Simulation summary

Zr2PdPtCu2In2 (#47) (superlattice with 2/2 periodicity) was studied in MACE-MPA-0 (machine-learned potential), where its ΔEf equals -0.51 eV per atom. BaCu(CO3)F2 (#176) (temperature: 300 K) was studied in r2SCAN, where its frequency at 50% cumulative lattice thermal conductivity for 100 nm grains equals 58 cm-1 and its frequency at 90% cumulative lattice thermal conductivity for 100 nm grains equals 239 cm-1. Within r2SCAN shifted to the HSE06 gap, LiZr2(PO4)3 (#167) is found to have a static index of refraction (electronic only) of 1.66, a high-frequency dielectric constant of 2.77, a refractive index at a wavelength of 589 nm of 1.68, a Δn(λ → ∞) of 0.010, a birefringence value (Δn) at λ = 589 nm of 0.010 and a νd of 50. Conduction-band electrons in AgTeSe3 (#12) was studied in r2SCAN + spin-orbit coupling (remark: The undoped crystal's own electrons and holes change the coefficient by 10 μV/K or more up to 10²⁰ per cm³ at 300 K, up to 10²⁰ at 600 K and up to 10²⁰ at 900 K, and the second set's often at heavier doping and lower temperature too. Those values hang on the overlap, and on giving electrons and holes the same relaxation time. r2SCAN can close a real gap. HSE06 gives these bands a gap of 0.16 eV), where its Seebeck coefficient at 600 K and a carrier concentration of 1e+18 cm⁻³ equals -35 μV K⁻¹, its Seebeck coefficient at 600 K and a carrier concentration of 1e+19 cm⁻³ equals -39 μV K⁻¹, its Seebeck coefficient at 600 K and a carrier concentration of 1e+20 cm⁻³ equals -66 μV K⁻¹ and its Seebeck coefficient at 600 K and a carrier concentration of 1e+21 cm⁻³ equals -40 μV K⁻¹. Tm3AuO6 (P-1) was studied in r2SCAN (remark: 4f levels left out), where its formation energy relative to the convex hull equals 0.0 meV per atom, its theoretical density equals 10.31 g/cm3 and its DFT+SOC formation energy equals -3.094 eV per atom. AuSn3 (I-42m) was studied in r2SCAN, where its electron occupation of the 5d subshell per gold atom equals 9.6, its occupied Au 5d band centre relative to EF equals -5.16 eV, its electron occupation of the 5s subshell per tin atom equals 1.7, its occupied Sn 5s band centre relative to EF equals -6.72 eV, its electron occupation of the 5p subshell per tin atom equals 2.4 and its occupied Sn 5p band centre relative to EF equals -3.41 eV. Within PBEsol, InSnCu2 (#187) (superlattice with 3/3 periodicity) is found to have a cell volume per atom of 18.2 A^3/atom. Sm on Lu's site in Lu2WO6 (P212121) (site 4a at 0.04 0.22 0.87, in the growth that favours it most) was studied in r2SCAN with HSE06 band edges (remark: further charges may be stable), where its energy of formation for net charge 0 with the electron chemical potential at the VBM equals 0.17 eV. wurtzite ZnS ([1-100]–[0001] shear strain: +6.75%) was studied in vdW-DF3-opt2, where its lowest optical phonon frequency at Γ (imaginary shown as negative) equals 66.56 cm-1. Within r2SCAN + spin-orbit coupling, C2H8N10O2 (P21/c) is found to have a spin splitting ΔEVB of 0.00 meV, a linear-in-k valence-band spin-splitting parameter of 0.00 eV Å, an energy separation of the spin-split conduction bands of 0.00 meV and a CB spin-splitting coefficient α of 0.00 eV Å. Mg2Zn3Ge (#166) was studied in r2SCAN, where its plasma energy equals 7.31 eV, its root mean square (RMS) electron velocity on the Fermi surface equals 11.1 ×10⁵ m/s, its product of electrical resistivity ρ and carrier mean free path λ equals 11.0 ×10⁻¹⁶ Ω m², its lowest plasma frequency ωp equals 6.49 eV, its maximum plasma frequency equals 8.71 eV and its ρλ product along the best axis equals 8.23 ×10⁻¹⁶ Ω m². CsNdCuTe3 (#11) was studied in r2SCAN, from the optical spectrum, where its plasma frequency of the conduction electrons equals 1.67 eV.